Calculated properties

Within r²SCANh, ZnBe4(CN2)5 (C2) is found to have a high-frequency dielectric constant of 3.46, a minimum optical phonon frequency at q = 0 of 155 cm^-1 and a highest zone-centre vibrational frequency including the LO shift of 2327 cm^-1.